Computed values

crystal & functional & remark & result \\
\hline
WSi$_2$(101) (I4/mmm)/YF$_3$(010) (Pnma) & r2SCAN+rVV10 & this method failed a lab check: work of separation & work of separation W$_{sep}$ 0.26 J/m2 \\
Ta(100) (Im-3m)/WSi$_2$(001) (I4/mmm) & r2SCAN+rVV10 & - & work of separation W$_{sep}$ 5.21 J/m2; minimum distance across the interface d$_{min}$ 2.69 angstrom; V$_{CPD}$ -0.345 eV \\
Al$_2$Ge$_2$O$_7$(11-1) (C2/c)/CsAu(110) (Pm-3m) & r2SCAN+rVV10 & - & work of separation W$_{sep}$ 0.46 J/m2; minimum distance across the interface d$_{min}$ 2.42 angstrom; interfacial dipole energy 1.58 eV \\
F-43m GaP(110) on R-3m NaErS2(10-14) & r2SCAN+rVV10 & - & work of separation W$_{sep}$ 0.684 J/m2; minimum distance across the interface d$_{min}$ 2.46 angstrom; interfacial dipole energy 1.29 eV \\
TlInS$_2$(0001) (P6$_3$/mmc)/MoS$_2$(0001) (P6$_3$/mmc) & r2SCAN+rVV10 & - & work of separation W$_{sep}$ 0.22 J/m2; minimum distance across the interface d$_{min}$ 3.44 angstrom; interfacial dipole energy -0.23 eV \\
R-3m RbNdSe2(10-14) on Fd-3m Ge(100) & r2SCAN+rVV10 & - & work of separation W$_{sep}$ 0.782 J/m2; minimum distance across the interface d$_{min}$ 2.54 angstrom; interfacial dipole energy -1.28 eV \\
YI$_3$(0001) (R-3)/BN(0001) (P6$_3$/mmc) & r2SCAN+rVV10 & - & work of separation W$_{sep}$ 0.24 J/m2; minimum distance across the interface d$_{min}$ 3.81 angstrom; interfacial dipole energy 0.13 eV \\
MgAl$_2$C$_2$(10-11) (P-3m1)/GdNbO$_4$(110) (C2/c) & r2SCAN+rVV10 & - & work of separation W$_{sep}$ 1.43 J/m2; minimum distance across the interface d$_{min}$ 1.83 angstrom; interfacial dipole energy 1.58 eV \\
NaErS$_2$(0001) (R-3m)/MgGeN$_2$(100) (Pna2$_1$) & r2SCAN+rVV10 & - & work of separation W$_{sep}$ 0.581 J/m2; minimum distance across the interface d$_{min}$ 2.43 angstrom; interfacial dipole energy -1.48 eV \\
GaN(0001)A (P6$_3$mc)/BN(0001) (P6$_3$/mmc) & r2SCAN+rVV10 & - & work of separation W$_{sep}$ 0.60 J/m2; minimum distance across the interface d$_{min}$ 1.58 angstrom; interfacial dipole energy -0.47 eV \\
SrPd$_2$(111) (Fd-3m)/LaRh$_2$(111) (Fd-3m) & r2SCAN+rVV10 & - & work of separation W$_{sep}$ 2.95 J/m2; minimum distance across the interface d$_{min}$ 2.74 angstrom; V$_{CPD}$ -0.766 eV \\
R-3m CaCN2(11-20) on P-3m1 CaMg2N2(0001) & r2SCAN+rVV10 & - & work of separation W$_{sep}$ 0.981 J/m2; minimum distance across the interface d$_{min}$ 2.22 angstrom; interfacial dipole energy -0.230 eV \\
Cmcm ZrGe2(010) on Cc Cu2GeSe3(010) & r2SCAN+rVV10 & this method failed a lab check: work of separation & work of separation W$_{sep}$ 1.86 J/m2 \\
P42/n Zr3Ge(110) on I41/a CaZnF4(001) & r2SCAN+rVV10 & this method failed a lab check: work of separation & work of separation W$_{sep}$ 2.19 J/m2 \\
Pnma SrSnO3(010) on P42/nmc HfO2(001) & r2SCAN+rVV10 & - & work of separation W$_{sep}$ 1.65 J/m2; minimum distance across the interface d$_{min}$ 1.97 angstrom; interfacial dipole energy -0.765 eV \\
Ir(100) (Fm-3m)/LaMg$_2$(100) (Fd-3m) & r2SCAN+rVV10 & - & work of separation W$_{sep}$ 4.51 J/m2; minimum distance across the interface d$_{min}$ 2.60 angstrom; V$_{CPD}$ 2.49 eV \\